With r²SCAN, we obtain for Ta4Ba3O12 (Im-3m) an ε″ (interband, 3 eV) of 0.08 and an ε″ (interband, 5 eV) of 2.9. With r²SCAN, we obtain for Zr3Pd2Zn (P4mm) an ε″ (interband, 0.5 eV) of 88, an ε″ (interband, 0.75 eV) of 64, an ε″ (interband, 1 eV) of 44, an ε″ (interband, 1.25 eV) of 32, an ε″ (interband, 1.5 eV) of 24 and an ε″ (interband, 2 eV) of 21. With r²SCAN, we obtain for Ga4Rh3MgLa2 (P-4m2) an ε″ (interband, 0.5 eV) of 98, an ε″ (interband, 0.75 eV) of 55, an ε″ (interband, 1 eV) of 38, an ε″ (interband, 1.25 eV) of 27, an ε″ (interband, 1.5 eV) of 20 and an ε″ (interband, 2 eV) of 15. Calculations on Tl3(SeH)4 (P-1) with r2SCAN+rVV10 yield an ε″ (interband, 0.5 eV) of 1.4, an ε″ (interband, 0.75 eV) of 1.7, an ε″ (interband, 1 eV) of 2.4, an ε″ (interband, 1.25 eV) of 1.7, an ε″ (interband, 1.5 eV) of 2.1 and an ε″ (interband, 2 eV) of 2.0. With r²SCAN, we obtain for Al3Cu2NiTi2Sc (Amm2) an ε″ (interband, 0.5 eV) of 69, an ε″ (interband, 0.75 eV) of 48, an ε″ (interband, 1 eV) of 37, an ε″ (interband, 1.25 eV) of 31, an ε″ (interband, 1.5 eV) of 25 and an ε″ (interband, 2 eV) of 21. Calculations on AuK2 (I4/mcm) with r²SCAN yield an ε″ (interband, 0.5 eV) of 7.9, an ε″ (interband, 0.75 eV) of 9.0, an ε″ (interband, 1 eV) of 12, an ε″ (interband, 1.25 eV) of 8.2, an ε″ (interband, 1.5 eV) of 3.8 and an ε″ (interband, 2 eV) of 2.1. With r²SCAN, we obtain for InZn2RhBa (P4/mmm) an ε″ (interband, 0.5 eV) of 7.1, an ε″ (interband, 0.75 eV) of 6.8, an ε″ (interband, 1 eV) of 12, an ε″ (interband, 1.25 eV) of 8.3, an ε″ (interband, 1.5 eV) of 7.2 and an ε″ (interband, 2 eV) of 13. With r²SCAN, we obtain for Mo4W4V3 (C2/m) an ε″ (interband, 0.5 eV) of 85, an ε″ (interband, 0.75 eV) of 47, an ε″ (interband, 1 eV) of 44, an ε″ (interband, 1.25 eV) of 39, an ε″ (interband, 1.5 eV) of 33 and an ε″ (interband, 2 eV) of 25. Calculations on HfCrN2 (R-3m) with r²SCAN yield an ε″ (interband, 0.5 eV) of 25, an ε″ (interband, 0.75 eV) of 8.9, an ε″ (interband, 1 eV) of 3.5, an ε″ (interband, 1.25 eV) of 2.7, an ε″ (interband, 1.5 eV) of 2.4 and an ε″ (interband, 2 eV) of 4.2. With r²SCAN, we obtain for AuRhSr2Ba6 (Fm-3m) an ε″ (interband, 0.5 eV) of 36, an ε″ (interband, 0.75 eV) of 34, an ε″ (interband, 1 eV) of 23, an ε″ (interband, 1.25 eV) of 21, an ε″ (interband, 1.5 eV) of 13 and an ε″ (interband, 2 eV) of 8.1. Calculations on Ir5FeTi4 (P4/mmm) with r²SCAN yield an ε″ (interband, 0.5 eV) of 51, an ε″ (interband, 0.75 eV) of 45, an ε″ (interband, 1 eV) of 31, an ε″ (interband, 1.25 eV) of 20, an ε″ (interband, 1.5 eV) of 17 and an ε″ (interband, 2 eV) of 20. Calculations on ScGa (Cmcm) with r²SCAN yield an ε″ (interband, 0.5 eV) of 39, an ε″ (interband, 0.75 eV) of 27, an ε″ (interband, 1 eV) of 23, an ε″ (interband, 1.25 eV) of 25, an ε″ (interband, 1.5 eV) of 20 and an ε″ (interband, 2 eV) of 15. With r²SCAN, we obtain for Sc2AuAs (Cmcm) an ε″ (interband, 3 eV) of 12 and an ε″ (interband, 5 eV) of 7.3. With r²SCAN, we obtain for BiCuHf3 (C2/m) an ε″ (interband, 3 eV) of 14 and an ε″ (interband, 5 eV) of 11. With r²SCAN, we obtain for Al5Ni4Nb (P4/mmm) an ε″ (interband, 3 eV) of 12 and an ε″ (interband, 5 eV) of 9.8. Calculations on Zn2GaAl6 (C2/m) with r²SCAN yield an ε″ (interband, 0.5 eV) of 246, an ε″ (interband, 0.75 eV) of 145, an ε″ (interband, 1 eV) of 93, an ε″ (interband, 1.25 eV) of 61, an ε″ (interband, 1.5 eV) of 46 and an ε″ (interband, 2 eV) of 19.